DFT results

r²SCAN+rVV10 run on CsCdCmSe₃ in Cmcm finished: band centre from the valence band top (filled shells, Cm 5f) = -2.49 eV, electrons per atom (filled shells, Se 4p) = 4.9, band centre from the valence band top (filled shells, Se 4p) = -1.59 eV
r²SCAN+rVV10 run on YbRb₂I₄ in I4/mmm finished: band centre from the valence band top (filled shells, I 5p) = -4.20 eV